First-principles data

Crystal & Symmetry & Method & Remark & Result \\
\hline
Sn4ZnMgO10 & Amm2, #38 & rigid-ion Morse (force field) & - & unit cell volume 413.9 Å³; number of formula units Z 2 \\
Cr4Zr2Si5 & Ibam, #72 & DFT-r2SCAN & - & unit cell volume 618.6 Å³; number of atoms in the cell 44 \\
U5Si4 & P6/mmm, #191 & DFT-r2SCAN & - & unit cell volume (Z = 2) 388.8 Å³ \\
YGeS & P4/nmm, #129 & PET-MAD-S 1.6 (machine-learned potential) & - & unit cell volume (6 atoms) 125.6 Å³ \\
Pd7Co & Fm-3m, #225 & PET-OMat-S (machine-learned potential) & - & unit cell volume (Z = 4) 476.3 Å³ \\
Hg3AsCl3 & Pm, #6 & DFT-r2SCAN & - & unit cell volume (7 atoms) 209.1 Å³ \\
ScFrSe2 & R-3m, #166 & MS0 & - & unit cell volume (hexagonal axes, 12 atoms) 365.1 Å³; volume per atom 30.42 Å³ \\
Ru2Al7 & P-31m & DFT-r2SCAN & - & unit cell volume 132.6 Å³; number of atoms in the cell 9; volume per atom 14.73 Å³ \\
Na3PO4 (tribasic sodium phosphate) & P-43n, #218 & DFT-r2SCAN & - & unit cell volume 204.3 Å³; number of atoms in the cell 16 \\
A15 SnMo3 & Pm-3n, #223 & DFT (LDA) & - & unit cell volume 126.7 Å³; number of atoms in the cell 8 \\
Rh3BaO6 & Cmcm, #63 & r²SCAN+rVV10 & - & unit cell volume 584.0 Å³; number of formula units Z 4 \\
Ga3ScN4 & Pm, #6 & DFT-r2SCAN & - & unit cell volume (8 atoms) 97.44 Å³ \\
B4O5S & P1, #1 & r²SCAN+rVV10 & - & unit cell volume (Z = 1) 126.8 Å³ \\
ZrHf3B4 & Cm, #8 & DFT-r2SCAN & - & unit cell volume 209.2 Å³; number of formula units Z 2; volume per atom 13.07 Å³ \\
VNb2CN2 & Amm2, #38 & MACE-MPA-0 (machine-learned potential) & - & unit cell volume (Z = 2) 125.3 Å³ \\
HfTiN2 & Pmmn & MACE-MPA-0 (machine-learned potential) & - & unit cell volume 85.86 Å³; number of formula units Z 2 \\
L12 Pt3Ni & Pm-3m, #221 & CHGNet 0.3.0 (machine-learned potential) & not the ground state & unit cell volume (4 atoms) 58.61 Å³; volume per atom 14.65 Å³ \\
InCdBr3 & Pnma, #62 & DFT-r2SCAN & - & unit cell volume (Z = 4) 619.0 Å³; volume per atom 30.95 Å³ \\
Al3Ga2As5 & Cm, #8 & DFT-HSE06 & - & unit cell volume 458.9 Å³; number of formula units Z 2; volume per atom 22.95 Å³ \\
In2GeTe4 & I-4, #82 & r²SCAN+rVV10 & - & unit cell volume (Z = 2) 506.0 Å³ \\
CePt2 & Fd-3m & LAK & - & unit cell volume 491.5 Å³; number of formula units Z 8 \\
PbGe2 & Imm2, #44 & MACE-MPA-0 (machine-learned potential) & - & unit cell volume (12 atoms) 348.3 Å³ \\
chalcopyrite lithium aluminum telluride & - & DFT-PBE & - & unit cell volume (Z = 4) 490.4 Å³; volume per atom 30.65 Å³ \\
Se5Te & C2, #5 & SevenNet-l3i5+D3(BJ) (machine-learned potential) & - & unit cell volume (Z = 2) 317.0 Å³ \\